Calculated properties

r2SCAN+rVV10 run on Np2PaCs3Se6 (C2/m, No. 12) finished: mean Bader charge (Cs) = 0.75 e, mean Bader charge (Pa) = 2.01 e, mean Bader charge (Np) = 1.74 e, mean Bader charge (Se) = -1.29 e
r2SCAN+rVV10 run on AcMgPbI (R-3m) finished: nearest neighbours (Mg–Pb) = 2.95 Å, nearest neighbours (Ac–Pb) = 3.32 Å, nearest neighbours (Ac–I) = 3.45 Å
HSE06 run on LaCo0.5Ti0.5O3 (Pnma, No. 62), statistically disordered mixed crystal finished: calculated band gap = 2.70 eV
r2SCAN+D4 run on Ga6In2Se7S (P3m1, No. 156), -0.5% equibiaxial strain in (0001) finished: calculated band gap = 1.29 eV
LDA run on CdSr2Se2F2 (P-4m2, No. 115) (remark: doubtful: it includes the strain energy of another functional's geometry) finished: formation energy = -2.55 eV/atom
LDA run on Cs2IrF6 (cesium hexafluoroiridate(IV)) (P-3m1, No. 164) (remark: doubtful: it includes the strain energy of another functional's geometry) finished: formation energy = -2.38 eV/atom
r2SCAN run on Zn2Mn (103) (I4/mmm, No. 139) finished: surface energy = 1.14 J/m2
r2SCAN shifted to the HSE06 gap run on LiO2 (Pbca) finished: calculated onset above band gap = 0.14 eV, onset of direct absorption at 10 per μm = 2.25 eV, efficiency of an ideal solar cell 0.5 μm thick by direct absorption = 21.8 %